According to HSE06+SOC, Ba2SrBi2 in Cmc21 has a undoped conductivity over relaxation time (a, 600 K) of 0.0012 ×10¹⁸ per Ω m s, a undoped conductivity over relaxation time (a, 900 K) of 0.041 ×10¹⁸ per Ω m s, a undoped conductivity over relaxation time (b, 600 K) of 0.00033 ×10¹⁸ per Ω m s, a undoped conductivity over relaxation time (b, 900 K) of 0.011 ×10¹⁸ per Ω m s, a undoped conductivity over relaxation time (c, 600 K) of 0.00063 ×10¹⁸ per Ω m s and a undoped conductivity over relaxation time (c, 900 K) of 0.018 ×10¹⁸ per Ω m s. According to r2SCAN+SOC, IrNdSi3 in I4mm (remark: The undoped crystal's own electrons and holes change the coefficient by 10 μV/K or more up to 10²¹ per cm³ at 300 K, up to 10²¹ at 600 K and up to 10²¹ at 900 K, and the second set's often at heavier doping and lower temperature too. Those values hang on the overlap, and on giving electrons and holes the same relaxation time. In the DFT code and without spin-orbit coupling, HSE06 gives these bands no gap) has a undoped conductivity over relaxation time (300 K) of 320 ×10¹⁸ per Ω m s, a undoped conductivity over relaxation time (600 K) of 320 ×10¹⁸ per Ω m s and a undoped conductivity over relaxation time (900 K) of 330 ×10¹⁸ per Ω m s.